Simulation summary

r²SCAN run on cubic SrOs4Sb12 in Im-3 finished: Fermi-level DOS including spin-orbit effects = 0.74 per eV per atom